Computed values

With r²SCAN+rVV10, we obtain for BiZrSbS5 (Cm, monoclinic) a conventional cell volume of 423.0 Å³ and a number of formula units Z of 2. With DFT-r2SCAN, we obtain for AgZn2GaO4 (Aem2, orthorhombic) a cell volume V of 406.1 Å³, a number of atoms in the cell of 32 and a volume per atom of 12.69 Å³. With DFT-r2SCAN, we obtain for W3Pt (P21/m) a volume of the unit cell of 499.8 Å³ and a number of atoms in the cell of 32. Calculations on Zr3Cd2O (P4132) with DFT-r2SCAN yield a volume of the unit cell (24 atoms) of 428.6 Å³ and a volume per atom of 17.86 Å³. With DFT-r2SCAN, we obtain for Fe4PdPt5 (P4/mmm, tetragonal) a unit cell volume (10 atoms) of 141.5 Å³. With DFT-r2SCAN, we obtain for BaCr2As2 (I4/mmm) a volume of the conventional unit cell of 226.1 Å³ and a number of atoms in the cell of 10. Calculations on LaPt2Tl (Pmma) with DFT-r2SCAN yield a unit-cell volume (8 atoms) of 183.5 Å³ and a volume per atom of 22.94 Å³. With Stillinger-Weber (force field), we obtain for Cd4SeSTe2 (I-4, tetragonal) a unit cell volume (16 atoms) of 478.2 Å³ and a volume per atom of 29.89 Å³. With DFT-HSE06, we obtain for Li4Zn3O5 (C2, monoclinic) a unit-cell volume (24 atoms) of 242.2 Å³. Calculations on ScCo2Si (Fm-3m, cubic) with DFT-r2SCAN yield a unit cell volume of 200.2 Å³ and a number of atoms in the cell of 16. With BEEF-vdW, we obtain for Si2GeSn (Cm, monoclinic) a cell volume V of 414.7 Å³ and a number of formula units Z of 4. With DFT-PBEsol, we obtain for InYAl2N4 (P-42m, tetragonal) a unit cell volume of 106.3 Å³, a number of atoms in the cell of 8 and a volume per atom of 13.29 Å³. With DFT-PBEsol, we obtain for B3P2Sb (I-4m2, tetragonal) a unit cell volume of 161.7 Å³, a number of atoms in the cell of 12 and a volume per atom of 13.48 Å³. Calculations on La2O(CO3)2 (P42/m) with r²SCAN+rVV10 yield a unit cell volume of 391.6 Å³ and a number of formula units Z of 2. With r²SCAN+rVV10, we obtain for C10H8Br4N2Pt (Pc, monoclinic) a volume of the unit cell (Z = 2) of 685.0 Å³ and a volume per atom of 13.70 Å³. Calculations on hawleyite (CdS) with r²SCAN0 yield a unit-cell volume of 201.1 Å³ and a number of atoms in the cell of 8. Calculations on CaCN2 (R-3m, rhombohedral) with DFT-r2SCAN yield a volume of the conventional unit cell (hexagonal axes) of 173.8 Å³, a number of atoms in the cell of 12 and a volume per atom of 14.48 Å³. Calculations on Ba2ZrTiS6 (R-3m) with DFT-r2SCAN yield a cell volume (hexagonal axes) of 1463 Å³, a number of atoms in the cell of 60 and a volume per atom of 24.38 Å³. With DFT-r2SCAN, we obtain for LaRhN (P42/mmc) a unit cell volume of 108.0 Å³ and a number of formula units Z of 2. Calculations on AgAsO2 (C2/m, monoclinic) with DFT-PBEsol yield a conventional cell volume (16 atoms) of 240.3 Å³ and a volume per atom of 15.02 Å³. With PBEsol+U, we obtain for Hf2AlO (P6_3/mmc, hexagonal) a unit cell volume of 120.7 Å³ and a number of atoms in the cell of 8. Calculations on TcI3 (Pmmn) with r²SCAN+rVV10 yield a volume of the unit cell of 545.1 Å³ and a number of formula units Z of 4. Calculations on Pb2Ti3O8 (C2/m) with DFT-PBEsol yield a cell volume V (Z = 2) of 351.6 Å³. Calculations on β-MoB2 (R-3m, rhombohedral) with DFT-r2SCAN yield a volume of the conventional unit cell (hexagonal axes, Z = 6) of 164.2 Å³ and a volume per atom of 9.120 Å³.